Simulation summary

compound, symmetry, functional, remark, formation energy referenced to the Cmcm phases of Cr3CN and Ni3CN [meV/atom]
Cr2NiCN, Cmc21, SevenNet-0 (machine-learned potential), doubtful: the cell and its end members may not have kept one structure, -92.97